First-principles data

NaLi2Cu3N2 (C2) | r²SCAN | unit-cell volume (16 atoms) 220.3 Å³ | volume per atom 13.77 Å³
β-K3AlF6 (I4/m) | vdW-DF3-opt2 | unit-cell volume 1508 Å³ | number of formula units Z 10
GaAl2P3 (P3m1) | MS0 | unit-cell volume (Z = 1) 123.4 Å³
BiSiBO5 (P31) | r²SCAN | unit-cell volume 266.9 Å³ | number of formula units Z 3 | volume per atom 11.12 Å³
InGaN2 (R3m) | PET-OMAD-S (machine-learned potential) | unit-cell volume (hexagonal axes) 161.2 Å³ | number of atoms in the cell 12
Magnéli phase V5O9 | r2SCAN+U | unit-cell volume 283.6 Å³ | number of atoms in the cell 28
ScHfN2 (Fd-3m) | r²SCAN | unit-cell volume 733.4 Å³ | number of atoms in the cell 64
Ir2Co2PbGeO12 (P31m) | r²SCAN | unit-cell volume 186.8 Å³ | number of formula units Z 1
B-type Lu2O3 | r²SCAN | unit-cell volume 385.5 Å³ | number of atoms in the cell 30 | volume per atom 12.85 Å³
Ba2LaAs2Br (P-3m1) | HSE06 | unit-cell volume 212.0 Å³ | number of formula units Z 1
Zn2TeSe (R3m) | r2SCAN+rVV10 | unit-cell volume (hexagonal axes, 12 atoms) 303.0 Å³ | volume per atom 25.25 Å³
Cd3In2Te6 (C2) | r2SCAN+rVV10 | unit-cell volume (22 atoms) 768.7 Å³
Sc10Ge3Sb3 (Amm2) | r²SCAN | unit-cell volume (32 atoms) 688.0 Å³
Co3Al8 (C2/m) | MEAM (force field) | unit-cell volume 299.5 Å³ | number of formula units Z 2
thortveitite-type Cd2As2O7 | GGA-PBE | unit-cell volume (22 atoms) 319.1 Å³
ZrSn2O6 (Pbcn) | r²SCAN | unit-cell volume (Z = 4) 436.0 Å³
TaFeRhZn (F-43m) | GGA-PBEsol | unit-cell volume 214.8 Å³ | number of atoms in the cell 16
BaFe4O7 (P6_3/m) | r²SCAN | unit-cell volume (24 atoms) 314.9 Å³
Mn2Ge (I4/mmm) | GGA-PBEsol | unit-cell volume 151.9 Å³ | number of atoms in the cell 12 | volume per atom 12.66 Å³
HfPSe (Immm) | HSE06 | unit-cell volume (12 atoms) 224.9 Å³
CrCoSi6As6 (P2_1) | GGA-PBE | unit-cell volume (28 atoms) 516.0 Å³ | volume per atom 18.43 Å³
ScAl2Ga6 (P6/mmm) | LDA | unit-cell volume (Z = 1) 151.2 Å³
TiMo3 (P4/mmm) | PET-OMat-S (machine-learned potential) | unit-cell volume 62.88 Å³ | number of atoms in the cell 4
MgMn2Se4 (Fd-3m) | r²SCAN | unit-cell volume (Z = 8) 1276 Å³ | volume per atom 22.79 Å³
CaTl2I4 (C2/m) | LDA | unit-cell volume (Z = 2) 517.7 Å³
ZnSc2O4 (C2/m) | r2SCANh | unit-cell volume (28 atoms) 327.0 Å³
CaNiZn11 (C2/m) | r²SCAN | unit-cell volume (26 atoms) 387.7 Å³ | volume per atom 14.91 Å³
VWP2 (Pmc2_1) | r²SCAN | unit-cell volume 111.9 Å³ | number of formula units Z 2 | volume per atom 13.99 Å³
BaLaKS3 (Cmcm) | WC (remark: doubtful: the cell's symmetry or starting geometry may have kept it from a lower structure) | unit-cell volume (Z = 4) 1314 Å³
HfGeO4 (I4_1/a) | PBE0 | unit-cell volume (Z = 4) 247.4 Å³
HfTa2VS8 (P2/m) | r2SCAN+D3(BJ) | unit-cell volume 238.4 Å³ | number of formula units Z 1
Sr2LaV2O7 (I4/mmm) | r²SCAN | unit-cell volume 301.4 Å³ | number of atoms in the cell 24